Simulation summary

Task: estimate the r2SCAN+U+rVV10 result for Cs2RbMn2Cl7 (I4/mmm).
Answer: volume 28.8 Å³/atom

Q: What does GGA-PBEsol give for Hf2Ir2Co2GaAl (P-4m2) (-1.6% biaxial strain in the (001) plane)?
A: The volume is 14.3 Å³/atom.

Task: estimate the DFT-LDA result for Ti4ZrFe5 (P4/mmm).
Answer: volume 12.6 Å³/atom

Q: What does r²SCAN give for Sn2Sr3N2 (I4/mmm)?
A: The volume is 23.8 Å³/atom.

Task: estimate the r2SCAN+rVV10 result for Ag2LiBr2Cl (Cmc21).
Answer: volume 26.1 Å³/atom

Q: What does r²SCAN give for Rh6RuFe (P4/mmm)?
A: The volume is 13.6 Å³/atom.

Q: What does r²SCAN give for ScY3O6 (R-3)?
A: The volume is 14.1 Å³/atom.

Q: What does r2SCAN+rVV10 give for AuGaBrCl3 (P1)?
A: The volume is 28.3 Å³/atom.

Q: What does GGA-PBEsol give for CdMgCs2Sb2 (P-4m2)?
A: The volume is 35.3 Å³/atom.

Q: What does r²SCAN give for Zn3AgNi2 (P4/mmm)?
A: The volume is 12.9 Å³/atom.

Task: estimate the optB88-vdW result for Ca3MgN (Pm-3m).
Answer: volume 24.7 Å³/atom

Task: estimate the r2SCAN+U result for V2Li4OF7 (Cm).
Answer: volume 10.5 Å³/atom